According to r2SCAN, Fe<sub>2</sub>Ta<sub>2</sub>Y (I4/mmm, No. 139) has a unscreened plasma energy of free electrons of 3.53 eV, a least unscreened plasma energy over polarisations of 3.02 eV, a lowest plasmon of 16.02 eV, a sunlight absorbed by an opaque piece of 44 %, a daylight through a 10 nm film of 20 % and a width of hyperbolic range of 0.00 eV.

According to r2SCAN, InZr<sub>4</sub>C<sub>2</sub>P (P-6m2, No. 187) has a unscreened plasma energy of free electrons of 3.76 eV, a least unscreened plasma energy over polarisations of 1.45 eV, a lowest plasmon of 16.53 eV, a sunlight absorbed by an opaque piece of 50 %, a daylight through a 10 nm film of 29 % and a width of hyperbolic range of 0.00 eV.

According to r2SCAN, Rh<sub>2</sub>SrGeP (I4mm, No. 107) has a unscreened plasma energy of free electrons of 3.83 eV, a least unscreened plasma energy over polarisations of 3.56 eV, a lowest plasmon of 15.97 eV, a sunlight absorbed by an opaque piece of 50 %, a daylight through a 10 nm film of 32 % and a width of hyperbolic range of 0.00 eV.

According to r2SCAN, Al<sub>3</sub>Ga<sub>4</sub>InBa<sub>2</sub> (P-4m2, No. 115) has a unscreened plasma energy of free electrons of 4.24 eV, a least unscreened plasma energy over polarisations of 2.29 eV, a lowest plasmon of 11.77 eV, a sunlight absorbed by an opaque piece of 39 %, a daylight through a 10 nm film of 14 % and a width of hyperbolic range of 0.00 eV.

At the r2SCAN level, GaMg<sub>3</sub>Ba (P2<sub>1</sub>/m, No. 11) shows a unscreened plasma energy of free electrons of 3.07 eV, a least unscreened plasma energy over polarisations of 2.02 eV, a lowest plasmon of 10.22 eV, a plasmonic quality −ε1/ε2 at 633 nm of 0.15, a sunlight absorbed by an opaque piece of 37 % and a daylight through a 10 nm film of 19 %.

At the r2SCAN level, Ga<sub>2</sub>PtSc (Cmcm, No. 63) shows a unscreened plasma energy of free electrons of 4.30 eV, a least unscreened plasma energy over polarisations of 3.75 eV, a lowest plasmon of 14.77 eV, a sunlight absorbed by an opaque piece of 44 %, a daylight through a 10 nm film of 23 % and a width of hyperbolic range of 0.00 eV.

According to r2SCAN, BaIrAl2 (R-3m) has a unscreened plasma energy of free electrons of 4.76 eV, a least unscreened plasma energy over polarisations of 1.88 eV, a lowest plasmon of 3.47 eV, a width of clear window above plasmon of 0.00 eV, a plasmonic quality −ε1/ε2 at 633 nm of 0.20 and a sunlight absorbed by an opaque piece of 47 %.

At the r2SCAN level, AlZr<sub>2</sub>C (R-3m, No. 166) shows a unscreened plasma energy of free electrons of 3.98 eV, a least unscreened plasma energy over polarisations of 2.30 eV, a lowest plasmon of 16.79 eV, a sunlight absorbed by an opaque piece of 48 %, a daylight through a 10 nm film of 26 % and a width of hyperbolic range of 0.00 eV.

At the r2SCAN level, TlTh<sub>2</sub> (I4/mcm, No. 140) shows a unscreened plasma energy of free electrons of 3.50 eV, a least unscreened plasma energy over polarisations of 3.15 eV, a lowest plasmon of 13.11 eV, a plasmonic quality −ε1/ε2 at 633 nm of 0.40, a sunlight absorbed by an opaque piece of 32 % and a daylight through a 10 nm film of 18 %.

According to r2SCAN, PtNi<sub>3</sub>Sc<sub>4</sub> (R-3m, No. 166) has a unscreened plasma energy of free electrons of 5.78 eV, a least unscreened plasma energy over polarisations of 5.73 eV, a lowest plasmon of 13.05 eV, a plasmonic quality −ε1/ε2 at 633 nm of 0.24, a sunlight absorbed by an opaque piece of 40 % and a daylight through a 10 nm film of 50 %.

According to r2SCAN, ZnMgBaSi<sub>2</sub> (I-4m2, No. 119) has a unscreened plasma energy of free electrons of 2.52 eV, a least unscreened plasma energy over polarisations of 2.33 eV, a lowest plasmon of 12.54 eV, a sunlight absorbed by an opaque piece of 53 %, a daylight through a 10 nm film of 21 % and a width of hyperbolic range of 0.00 eV.

According to r2SCAN, AuNi<sub>8</sub> (I4/mmm, No. 139) has a unscreened plasma energy of free electrons of 6.42 eV, a least unscreened plasma energy over polarisations of 6.22 eV, a plasmonic quality −ε1/ε2 at 633 nm of 0.92, a sunlight absorbed by an opaque piece of 26 %, a daylight through a 10 nm film of 23 % and a width of hyperbolic range of 0.00 eV.

According to r2SCAN, InZr<sub>2</sub>ScC (P4/mmm, No. 123) has a unscreened plasma energy of free electrons of 3.58 eV, a least unscreened plasma energy over polarisations of 3.48 eV, a lowest plasmon of 15.07 eV, a sunlight absorbed by an opaque piece of 53 %, a daylight through a 10 nm film of 18 % and a width of hyperbolic range of 0.00 eV.

According to r2SCAN, Y2Pt4InAl3 (P-4m2) has a unscreened plasma energy of free electrons of 4.22 eV, a least unscreened plasma energy over polarisations of 2.56 eV, a lowest plasmon of 13.90 eV, a plasmonic quality −ε1/ε2 at 633 nm of 0.55, a sunlight absorbed by an opaque piece of 37 % and a daylight through a 10 nm film of 39 %.

According to r2SCAN, BiHf<sub>2</sub>P (R3m, No. 160) has a unscreened plasma energy of free electrons of 1.60 eV, a least unscreened plasma energy over polarisations of 1.28 eV, a lowest plasmon of 18.63 eV, a sunlight absorbed by an opaque piece of 46 %, a daylight through a 10 nm film of 20 % and a width of hyperbolic range of 0.00 eV.

According to r2SCAN, AuPtNb<sub>6</sub> (Pm-3, No. 200) has a unscreened plasma energy of free electrons of 3.28 eV, a lowest plasmon of 13.83 eV, a plasmonic quality −ε1/ε2 at 633 nm of 0.19, a sunlight absorbed by an opaque piece of 32 %, a daylight through a 10 nm film of 12 % and a mean interband ε2 from 800 to 2500 nm of 68.

At the r2SCAN level, Zn<sub>2</sub>Sr (P6/mmm, No. 191) shows a unscreened plasma energy of free electrons of 6.01 eV, a least unscreened plasma energy over polarisations of 5.45 eV, a lowest plasmon of 10.33 eV, a plasmonic quality −ε1/ε2 at 633 nm of 1.8, a sunlight absorbed by an opaque piece of 27 % and a daylight through a 10 nm film of 51 %.

According to r2SCAN, U<sub>3</sub>ScCs<sub>2</sub>O<sub>12</sub> (R-3m, No. 166) has a unscreened plasma energy of free electrons of 1.11 eV, a least unscreened plasma energy over polarisations of 0.86 eV, a lowest plasmon of 0.90 eV, a width of clear window above plasmon of 2.32 eV, a sunlight absorbed by an opaque piece of 86 % and a daylight through a 10 nm film of 92 %.

At the r2SCAN level, Zn<sub>2</sub>Ni<sub>2</sub>La<sub>3</sub>Si<sub>4</sub> (Immm, No. 71) shows a unscreened plasma energy of free electrons of 3.20 eV, a least unscreened plasma energy over polarisations of 2.59 eV, a lowest plasmon of 14.21 eV, a sunlight absorbed by an opaque piece of 49 %, a daylight through a 10 nm film of 30 % and a width of hyperbolic range of 0.00 eV.

At the r2SCAN level, GaAu<sub>4</sub>Cu<sub>4</sub> (I4/mmm, No. 139) shows a unscreened plasma energy of free electrons of 7.47 eV, a least unscreened plasma energy over polarisations of 7.36 eV, a plasmonic quality −ε1/ε2 at 633 nm of 2.0, a sunlight absorbed by an opaque piece of 21 %, a daylight through a 10 nm film of 42 % and a width of hyperbolic range of 0.00 eV.

According to r2SCAN, Zn<sub>4</sub>Rh<sub>4</sub>La<sub>3</sub> (Immm, No. 71) has a unscreened plasma energy of free electrons of 3.47 eV, a least unscreened plasma energy over polarisations of 2.56 eV, a lowest plasmon of 12.61 eV, a plasmonic quality −ε1/ε2 at 633 nm of 0.13, a sunlight absorbed by an opaque piece of 38 % and a daylight through a 10 nm film of 18 %.

According to r2SCAN+rVV10, Sb<sub>3</sub>Te<sub>2</sub>S<sub>2</sub> (C2/m, No. 12) has a unscreened plasma energy of free electrons of 3.87 eV, a least unscreened plasma energy over polarisations of 1.50 eV, a sunlight absorbed by an opaque piece of 40 %, a daylight through a 10 nm film of 22 % and a mean interband ε2 from 800 to 2500 nm of 28.

According to r2SCAN, Al<sub>2</sub>GaAgSr (Imm2, No. 44) has a unscreened plasma energy of free electrons of 5.26 eV, a least unscreened plasma energy over polarisations of 5.00 eV, a lowest plasmon of 12.79 eV, a sunlight absorbed by an opaque piece of 43 %, a daylight through a 10 nm film of 23 % and a width of hyperbolic range of 0.00 eV.

According to r2SCAN, TiFe4Pd (F-43m) has a unscreened plasma energy of free electrons of 3.17 eV, a lowest plasmon of 9.22 eV, a plasmonic quality −ε1/ε2 at 633 nm of 0.23, a sunlight absorbed by an opaque piece of 37 %, a daylight through a 10 nm film of 20 % and a mean interband ε2 from 800 to 2500 nm of 53.